Computed values

bilayer with WSeS on top of PtTeS | r2SCAN+rVV10 with HSE06 band edges (remark: this method failed a lab check: barrier for holes) | hole barrier from PtTeS into WSeS: -0.518 eV
bilayer with MoSeTe on top of W0.5Mo0.5Se2 | r2SCAN+rVV10 with HSE06 band edges (remark: this method failed a lab check: barrier for holes) | hole barrier from W0.5Mo0.5Se2 into MoSeTe: -0.389 eV
bilayer with MoO3 on top of ZrSSe | r2SCAN+rVV10 with HSE06 band edges (remark: unreliable, as it has next to no gap; this method failed a lab check: barrier for holes) | hole barrier from ZrSSe into MoO3: 2.513 eV
bilayer with PtSeS on top of GaSe | r2SCAN+rVV10 with HSE06 band edges (remark: this method failed a lab check: barrier for holes) | hole barrier from GaSe into PtSeS: 0.305 eV
bilayer with PtSSe on top of ZrSeS | r2SCAN+rVV10 with HSE06 band edges (remark: this method failed a lab check: barrier for holes) | hole barrier from ZrSeS into PtSSe: -0.193 eV
ScOBr on antimonene | r2SCAN+rVV10 with HSE06 band edges (remark: this method failed a lab check: barrier for holes) | hole barrier from antimonene into ScOBr: 3.25 eV
bilayer with WS2 on top of HfS3 | r2SCAN+rVV10 with HSE06 band edges (remark: this method failed a lab check: barrier for holes) | hole barrier from HfS3 into WS2: -0.693 eV
bilayer with SnSe2 on top of CdPSe3 | r2SCAN+rVV10 with HSE06 band edges (remark: this method failed a lab check: barrier for holes) | hole barrier from CdPSe3 into SnSe2: 0.262 eV